At the DFT-HSE06 level, the (010) ZnNa2PH surface (P2_1/m) (9.9 Å film) shows a surface electron affinity (EA) of 2.01 eV. According to DFT-r2SCAN, RuGaBa2O6 (Fm-3m) has a 4d-projected electron count per Ru site in the occupied bands of 5.7, an occupied Ru 4d band centre relative to the VBM of -4.16 eV, a 2p-projected electron count per O site in the occupied bands of 5.1 and an occupied O 2p band centre relative to the VBM of -2.67 eV. According to DFT-r2SCAN, Ir4MgCa (F-43m) has an imaginary part of the dielectric constant due to interband transitions at 0.5 eV of 58, an imaginary part of the dielectric constant due to interband transitions at 0.75 eV of 54, an imaginary part of the dielectric constant due to interband transitions at 1 eV of 44, an imaginary part of the dielectric constant due to interband transitions at 1.25 eV of 44, an imaginary part of the dielectric constant due to interband transitions at 1.5 eV of 49 and an imaginary part of the dielectric constant due to interband transitions at 2 eV of 37. At the DFT-HSE06 level, the (010) InBi3S6 surface (Cmc2_1) (2 S termination above S and 3 Bi, from the bulk band edges) shows a surface electron affinity (EA) of 4.50 eV. At the revPBE+D3 level, tetragonal WSi2 (I4/mmm) shows a B_0 of 246 GPa. In experiments on it, the bulk modulus is 222 GPa. According to r2SCAN+rVV10, hexagonal WSe2 (0001) covered by quartz-type AlAsO4 (0001) has a W_sep of 0.290 J m⁻², a shortest distance across the interface of 2.92 angstrom and an interfacial dipole energy of 0.380 eV. According to DFT-r2SCAN, GaCu2Ba (R-3m) has a superconducting pairing gap of 0.13 meV, a London penetration depth λ_L of 47 nm, a coherence length of 750 nm, an electronic heat capacity coefficient renormalised by electron-phonon coupling of 6.3 mJ/(K² mol of formula units), a spin-summed density of states at the Fermi energy of 0.44 per eV per atom and an unscreened plasma frequency of 5.2 eV. According to DFT-r2SCAN, the H(i)-H(i) complex in rhombohedral perovskite AlLaO3 has an E_bind ((H(i)–H(i))^2+ formed from H(i)^+ + H(i)^+, energy released on pairing) of 0.06 eV and an E_bind ((H(i)–H(i))^0 formed from H(i)^- + H(i)^+, energy released on pairing) of 1.91 eV. At the DFT-r2SCAN level, BaLa2IrO8 (P2/m) shows an average atomic basin volume of barium from Bader analysis of 22.4 Å3, an average atomic basin volume of lanthanum from Bader analysis of 17.2 Å3, an average atomic basin volume of iridium from Bader analysis of 10.5 Å3 and an average atomic basin volume of oxygen from Bader analysis of 12.1 Å3. According to r2SCAN+U shifted to the HSE06 gap, CsGeVF6 (P1) has an index of refraction at 589 nm for light polarized 41° from the c-axis of 1.50, a n (λ = 589 nm, E at 59° to b) of 1.53 and a n (λ = 589 nm, E at 32° to b) of 1.55. At the DFT-r2SCAN level, Mo2La2Ge2C (C2/m) shows a shortest Mo–C bond length of 2.03 angstrom, a shortest Mo–Ge bond length of 2.61 angstrom and a shortest La–C bond length of 2.76 angstrom. According to HSEsol, AlZn3Pt4 (I4/mmm) has a DOS within ~0.2 eV of E_F of 0.179 states/eV per atom, a polycrystalline shear modulus in the Voigt-Reuss-Hill approximation of 87.63 GPa, a VRH Young's modulus of 230.7 GPa, a single-crystal elastic constant C11 of 311.6 GPa, a single-crystal elastic constant C12 of 169.8 GPa and a single-crystal elastic constant C13 of 161.2 GPa. At the DFT-r2SCAN level, NASICON-type CdZr4P6O24 shows an energy above hull (E_hull) of 0.0 meV per atom, a cohesive energy of the solid of 6.09 eV/atom and a ρ of 3.42 g/cc. According to r2SCAN+rVV10, FrNaHgSe2 (Cmme) has an effective mass of electrons along the crystallographic b axis of 0.26 m_e, an effective electron mass in the c direction of 0.35 m_e and an electron effective mass along the a axis of 0.45 m_e. According to DFT-r2SCAN, FeNa4H6 (P4/mnc) has a r2SCAN band gap without spin-orbit coupling of 1.68 eV. At the r2SCAN+SOC level, holes in monazite-type BiPO4 (P21/c) shows a thermopower at room temperature for a doping level of 1e+18 cm⁻³ of 639 μV K⁻¹, a thermopower at room temperature for a doping level of 1e+19 cm⁻³ of 441 μV K⁻¹, a thermopower at room temperature for a doping level of 1e+20 cm⁻³ of 252 μV K⁻¹ and a thermopower at room temperature for a doping level of 1e+21 cm⁻³ of 112 μV K⁻¹. At the DFT-r2SCAN level, ZnFe3Nb2 (R-3m) shows an elastic stiffness constant C11 of 312 GPa, an elastic stiffness constant C12 of 105 GPa, an elastic stiffness constant C13 of 91.7 GPa, an elastic stiffness constant C33 of 307 GPa, an elastic stiffness constant C44 of 67.8 GPa and an elastic stiffness constant C14 of 9.4 GPa. According to r2SCAN with HSE06 band edges, Vac(Se) in wurtz-stannite CdCu2SiSe4 (site 4b at 0.23 0.16 0.64, in the growth that favours it most) has a midgap formation energy of 1.97 eV. At the DFT-r2SCAN level, YBi2O4Br (P4/mmm) shows a one-dimensional rms displacement of Y atoms at 0 K of 0.036 angstrom, a one-dimensional rms displacement of Bi atoms at 0 K of 0.030 angstrom, a one-dimensional rms displacement of O atoms at 0 K of 0.056 angstrom and a one-dimensional rms displacement of Br atoms at 0 K of 0.051 angstrom. At the r2SCAN+U+rVV10 level, Cu8Ca3O11 (P2/m) shows a ρ of 5.15 g/cc and an energy above the convex hull of competing phases of 68 meV per atom. At the DFT-r2SCAN level, hexagonal GaP (at 300 K) shows a frequency below which phonons contribute 50% of κ_L in 100 nm grains of 100 1/cm and a frequency below which phonons contribute 90% of κ_L in 100 nm grains of 180 1/cm. According to DFT-r2SCAN, IrRhMgSc (F-43m) has a shear modulus of 73.4 GPa, a Young's modulus (Y) of 190 GPa, a Poisson's ratio (μ) of 0.29, a ρ of 9.67 g/cc, a bulk modulus of elasticity of 155 GPa and a universal anisotropic index of 0.04. According to r2SCAN+rVV10, GaMnSr2Te5 (Cmc2_1) has a shear modulus of 14.8 GPa, a Young's modulus (Y) of 37.8 GPa, a Poisson's ratio (μ) of 0.27, a ρ of 5.43 g/cc, a bulk modulus of elasticity of 27.3 GPa and a universal anisotropic index of 0.61. According to r2SCAN+rVV10, C2N3S3 (P2_1/c) has a bulk modulus divided by modulus of rigidity of 1.81, a compressional wave velocity of 3.42 km s⁻¹, a shear wave velocity of 1.93 km s⁻¹, an average sound speed v_avg of 2.14 km s⁻¹, a T_Debye of 258 K and a minimum lattice thermal conductivity κ_min of 0.66 W/m-K.